DFT results

- TiS2 (C2/m): vdW-DF2 unit cell volume (Z = 8) 569.2 Å³, volume per atom 23.72 Å³
- Ca5Cu2 (C2/c): DFT (r2SCAN) unit cell volume 872.8 Å³, number of formula units Z 4
- Sn₃Bi₂ intermetallic (No. 224): SevenNet-0 (machine-learned potential) unit cell volume (10 atoms) 396.8 Å³
- Zn₂GeSeS₃ (No. 8): PET-MAD-S 1.6+D3(BJ) (machine-learned potential) unit cell volume (Z = 2) 301.9 Å³
- Ta₃SbO₁₀ (No. 99): DFT-PBE unit cell volume (14 atoms) 267.4 Å³
- zinc selenide ZnSe (No. 194): r2SCAN+SOC volume of the unit cell 75.85 Å³, number of atoms in the cell 4
- LaNi₂Ga intermetallic (No. 194): PET-OMat-S (machine-learned potential) volume of the unit cell 146.8 Å³, number of atoms in the cell 8
- HfIrPdIn intermetallic (No. 216): DFT (r2SCAN) unit cell volume 276.3 Å³, number of atoms in the cell 16
- zirconium titanium nitride Zr₃TiN₄ (No. 187): DFT-PBEsol volume of the conventional unit cell 89.76 Å³, number of formula units Z 1, volume per atom 11.22 Å³
- AsOFCl₂ (No. 14): rev-vdW-DF2 unit cell volume 455.4 Å³, number of formula units Z 4, volume per atom 22.77 Å³
- zirconium niobium molybdenum sulfide Zr₂NbMoS₈ (No. 44): rVV10 cell volume (24 atoms) 505.9 Å³
- Sc4S (Cmce): TM unit cell volume 455.0 Å³, number of atoms in the cell 20